Calculations on negative charge carriers (e⁻) in GeIn<sub>2</sub>Te [I-42d, No. 122] with HSE06+SOC yield a Seebeck coefficient at 900 K and a carrier concentration of 1e+18 cm⁻³ of -189 μV/K and a Seebeck coefficient at 900 K and a carrier concentration of 1e+19 cm⁻³ of -104 μV/K.

Calculations on ordered Mg<sub>0.5</sub>Cd<sub>0.5</sub>Se [R3m, No. 160] with B3PW91 yield a calculated E<sub>g</sub> of 2.5 eV.

With r2SCAN+rVV10, we obtain for MgBeTe2 [P3m1] a mean atomic volume of 25 A^3/atom.

With r2SCAN shifted to the HSE06 gap, we obtain for the cesium technetium hydride Cs<sub>3</sub>TcH<sub>8</sub> [I-42m, No. 121] a refractive index for 589 nm light polarised normal to the c axis of 1.90 and a n (E ∥ c, λ = 589 nm) of 1.87.

With DFT (r2SCAN), we obtain for the barium lanthanum nickel arsenide BaLaNi<sub>2</sub>As<sub>2</sub> [P-3m1, No. 164] an interband contribution to ε<sub>2</sub> at 0.5 eV of 30, an interband contribution to ε<sub>2</sub> at 0.75 eV of 19, an interband contribution to ε<sub>2</sub> at 1 eV of 12, an interband contribution to ε<sub>2</sub> at 1.25 eV of 15, an interband contribution to ε<sub>2</sub> at 1.5 eV of 15 and an interband contribution to ε<sub>2</sub> at 2 eV of 9.6.

With PET-OMat-S (machine-learned potential), we obtain for Hf3ZrFe8 [R3m] a G<sub>Hill</sub> of 65.24 GPa, a VRH Young's modulus of 164.3 GPa, an elastic stiffness c11 of 205.6 GPa, an elastic stiffness c12 of 70.44 GPa, an elastic stiffness c13 of 65.29 GPa and an elastic stiffness c33 of 209.3 GPa.

Calculations on Fe2IrPt [Cmmm] with DFT (r2SCAN) yield a calculated E<sub>g</sub> of 0.0 eV.

Calculations on BrIRb [I4/mmm, No. 139] with r2SCAN+rVV10 yield a mean atomic volume of 42 A^3/atom.

With DFT (r2SCAN), we obtain for PtS<sub>7</sub>Sn<sub>3</sub>Te [R3m, No. 160] a lowest zone-centre optic mode frequency (negative when imaginary) of 63.81 cm-1.

Calculations on Sr2IrSn2 [C2/m] with DFT (r2SCAN) yield a formation enthalpy of -0.6 eV per atom.

Calculations on the barium scandium vanadium oxide Ba<sub>2</sub>ScVO<sub>6</sub> [Fm-3m, No. 225] with DFT (r2SCAN) yield a formation energy relative to the convex hull of 83 meV per atom, an E<sub>coh</sub> of 6.20 eV per atom and a crystallographic density D<sub>x</sub> of 5.95 g/cc.

With vdW-DF-C09, we obtain for Hg2Zn3SSe4 [R3m] (+3.6% biaxial strain in the (11-20) plane) a mean atomic volume of 25 A^3/atom.

Calculations on SrCa5P4 [C2/m] with r2SCAN+rVV10 yield a bulk elastic modulus of 38 GPa.

Calculations on Fm-3m PtIn2(110) on P42/nmc HfO2(100) with r2SCAN+rVV10 yield a shortest nearest-neighbour distance across the interface of 2.24 angstrom and an interface dipole of 0.68 eV.

Calculations on Sc<sub>4</sub>Au<sub>3</sub>Sn intermetallic [R-3m, No. 166] with DFT (r2SCAN) yield an occupation n_3d per Sc atom of 1.9, a scandium 3d band centre (filled states only, Fermi level at zero) of -2.26 eV, an occupation n_5d per Au atom of 9.6, a gold 5d band centre (filled states only, Fermi level at zero) of -5.10 eV, an occupation n_5s per Sn atom of 1.5 and a tin 5s band centre (filled states only, Fermi level at zero) of -7.87 eV.

Calculations on P6<sub>3</sub>/mcm Zr<sub>5</sub>Si<sub>3</sub>(10-10) grown on Pnma MoO<sub>3</sub>(100) with r2SCAN+rVV10 yield a shortest nearest-neighbour distance across the interface of 2.01 angstrom and an interface dipole of -2.73 eV.

Calculations on Th2SbON [I-4m2] with DFT (r2SCAN) yield an elastic shear modulus of 48.4 GPa, a Young's modulus E of 126 GPa, a Poisson's ratio ν of 0.30, a crystallographic density D<sub>x</sub> of 9.65 g/cc, an inverse volume compressibility of 103 GPa and a universal elastic anisotropy index of 1.4. When Th2SbON ((Na0.25Bi0.75)2O2Cl type, I4/mmm) is measured, the density is 9.76 g/cm³ (oxygen saturated, X-ray density).

Calculations on a (10-11)-oriented surface of actinium lead germanide Ac<sub>5</sub>Pb<sub>3</sub>Ge [P6<sub>3</sub>/mcm, No. 193] with DFT (r2SCAN) yield a WF of 3.0 eV.

Calculations on the potassium cerium aluminum sulfide KCeAlS<sub>4</sub> [P2<sub>1</sub>/m, No. 11] with r2SCAN+rVV10 yield a formation energy relative to the convex hull of 78 meV per atom, an E<sub>coh</sub> of 4.73 eV per atom and a crystallographic density D<sub>x</sub> of 3.21 g/cc.

With r2SCAN with HSE06 band edges, we obtain for an O vacancy in lanthanum vanadium oxide LaV<sub>3</sub>O<sub>9</sub> [P2<sub>1</sub>/m, No. 11] (site 2e at 0.07 0.25 0.35) (remark: further charges may be stable) a ZPL (h⁺ capture at q = +1) of 2.49 eV, a relaxation energy for hole capture in charge state +1 of 1.06 eV, an average phonon energy for hole capture in charge state +1 of 65 meV, a lower limit of the Huang-Rhys parameter for hole capture at q = +1 of 16.5, a classical nonradiative hole-trapping barrier (defect charge +1 before capture) of 0.48 eV and a PL peak position for radiative hole capture by the +1 charge state of 1.42 eV.

With rVV10, we obtain for an isolated sheet of tantalum telluride Ta<sub>5</sub>Te<sub>2</sub> [I4/mmm, No. 139] (2 layers) a cleaving energy of 0.6 J/m2.

With hybrid DFT (HSE06), we obtain for BrHIPu [R3m, No. 160] a calculated minimum vertical gap between the valence and conduction bands of 3.07 eV.

Calculations on Co<sub>2</sub>Cu<sub>5</sub> intermetallic [I4/mmm, No. 139] with MACE-MPA-0 (machine-learned potential) yield a formation enthalpy of 0.0 eV per atom.

With DFT (r2SCAN), we obtain for the scandium rhodium iridium boride ScRhIr<sub>2</sub>B<sub>2</sub> [Cmmm, No. 65] a V<sub>zz</sub>(B) of -0.07 ×10²¹ V/m² and a maximum boron nuclear quadrupole resonance (NQR) frequency of 0.040 MHz.

With QSGW with the vertex, we obtain for AlAs<sub>2</sub>CsS<sub>4</sub>Se [P1, No. 1] a quasiparticle band gap from QSGW including vertex corrections of 3.57 eV and a lowest direct QP bandgap (QSGW incl. vertex correction) of 3.91 eV.

Calculations on the cesium chromium bromide Cs<sub>3</sub>CrBr<sub>6</sub> [P2<sub>1</sub>/c, No. 14] with r2SCAN+U+rVV10 yield a V<sub>zz</sub>(Cr) of 0.30 ×10²¹ V/m², a Cr quadrupolar asymmetry parameter η<sub>Q</sub> of 0.58, a magnitude of e²qQ/h at the Cr site of 1.08 MHz and a maximum chromium nuclear quadrupole resonance (NQR) frequency of 0.569 MHz.

Calculations on Y<sub>3</sub>Ni<sub>7</sub>Al<sub>2</sub> intermetallic [R-3m, No. 166] with DFT (r2SCAN) yield a bulk elastic modulus of 131 GPa.

With HSE06+D3(BJ), we obtain for Zr3S2Te2Se2 [P1] (P1 order with 60% unlike pairs) a calculated E<sub>g</sub> of 0.7 eV.

With DFT (r2SCAN), we obtain for the calcium gallium silicide Ca<sub>3</sub>GaSi<sub>3</sub> [Imm2, No. 44] (remark: metallic, and in good metals electrons carry most of the heat) a bulk-to-shear modulus ratio of 1.38, a v<sub>l</sub> of 6.37 km s⁻¹, a transverse elastic wave velocity v<sub>t</sub> of 3.87 km s⁻¹, a Debye-averaged speed of sound of 4.27 km s⁻¹, a characteristic Debye temperature Θ of 448 K and a minimum lattice thermal conductivity of 0.97 W/(m·K).

Calculations on the palladium aluminum silicide Pd<sub>4</sub>Al<sub>3</sub>Si [R3, No. 146] with DFT (r2SCAN) yield a crystallographic density D<sub>x</sub> of 7.81 g/cc, a formation energy with respect to competing phases of 3 meV per atom, an E<sub>coh</sub> of 4.80 eV per atom and a N(E<sub>F</sub>) of 0.20 per eV per atom.

Calculations on a (010)-oriented surface of molybdenum rhodium phosphide MoRhP [Pnma, No. 62] (7.8 Å film) with hybrid DFT (HSE06) yield a calculated E<sub>g</sub> of 0.0 eV.

With DFT (r2SCAN), we obtain for PdCu<sub>2</sub> intermetallic [I4/mmm, No. 139] an occupation n_4d per Pd atom of 9.5, a palladium 4d band centre (filled states only, Fermi level at zero) of -2.79 eV, an occupation n_3d per Cu atom of 9.8 and a copper 3d band centre (filled states only, Fermi level at zero) of -2.53 eV.